Simulation summary

* CaCrIrGe2 (I-4m2): LDA volume of the unit cell 169.7 Å³, number of atoms in the cell 10